DFT results

PBEsol run on Fe2P-type Pt₂Ge finished: unit cell volume (Z = 3) = 136.9 Å³
SevenNet-l3i5 (machine-learned potential) run on BaCaZr₂O₆ [Amm2, orthorhombic] finished: unit cell volume = 301.1 Å³, number of formula units Z = 2
r2SCAN run on Pd2AuAg [Fm-3m] finished: unit cell volume = 260.1 Å³, number of atoms in the cell = 16, volume per atom = 16.26 Å³
vdW-DF3-opt1 run on Hf2CSn [R3m] finished: unit cell volume (hexagonal axes) = 204.9 Å³, number of formula units Z = 3, volume per atom = 17.07 Å³
HSE06+D3 run on IBr₃ [P1̄, triclinic] finished: unit cell volume (8 atoms) = 308.5 Å³
r2SCAN run on ScAlO₃ (scandium aluminate) [R3m, rhombohedral] finished: unit cell volume (hexagonal axes, Z = 3) = 156.1 Å³
r2SCAN run on HoB₄ (holmium tetraboride) [P4/mbm, tetragonal] finished: unit cell volume = 199.8 Å³, number of atoms in the cell = 20, volume per atom = 9.990 Å³
r2SCAN run on Y₄SiGeS₂ [I4̄m2, tetragonal] finished: unit cell volume (16 atoms) = 374.2 Å³
PET-OMAD-S (machine-learned potential) run on SrIn₅ [P6/mmm, hexagonal] finished: unit cell volume (6 atoms) = 159.2 Å³
r2SCAN run on Cs₂NbF₆ [P3̄m1, trigonal] finished: unit cell volume (Z = 1) = 173.4 Å³
PET-OMat-S (machine-learned potential) run on AgAu2Sn [Cmc21] finished: unit cell volume = 327.8 Å³, number of formula units Z = 4
TM run on Sr₂Ag₂Al [Immm, orthorhombic] finished: unit cell volume = 264.7 Å³, number of formula units Z = 2
r2SCAN run on Ag4Au2TaNbSe8 [P-4m2] finished: unit cell volume = 468.9 Å³, number of formula units Z = 1
r2SCAN run on NaVMoO6 [P1] finished: unit cell volume = 110.3 Å³, number of formula units Z = 1
SG4 run on TaRu₂RhAl₂ [P4mm, tetragonal] finished: unit cell volume = 84.50 Å³, number of atoms in the cell = 6
PBEsol run on IrGe₂ [P6/mmm, hexagonal] finished: unit cell volume (Z = 1) = 47.46 Å³, volume per atom = 15.82 Å³
PBEsol run on Nb6MoRh [Pmmm] finished: unit cell volume (8 atoms) = 133.4 Å³
r2SCAN run on CO₂ (carbon dioxide) [R3̄c, rhombohedral] finished: unit cell volume (hexagonal axes) = 1056 Å³, number of formula units Z = 24
WC run on Ti3Ge [I4/mmm] finished: unit cell volume = 125.6 Å³, number of atoms in the cell = 8
PBEsol+D3(BJ) run on SrAg₃Al₂ [P6/mmm, hexagonal] finished: unit cell volume = 115.6 Å³, number of formula units Z = 1
r2SCAN run on K₂SO₃ (potassium sulfite) [P3̄m1, trigonal] finished: unit cell volume = 212.8 Å³, number of atoms in the cell = 12
PBEsol run on InAu₂Sb [P4/mmm, tetragonal] finished: unit cell volume = 89.75 Å³, number of formula units Z = 1, volume per atom = 22.44 Å³
BEEF-vdW run on Cs₂Au₂Zn₂Te₃Se [Cm, monoclinic] finished: unit cell volume = 720.5 Å³, number of formula units Z = 2
SevenNet-l3i5 (machine-learned potential) run on Ga₂AlNP₂ [Imm2, orthorhombic] finished: unit cell volume = 202.5 Å³, number of atoms in the cell = 12, volume per atom = 16.87 Å³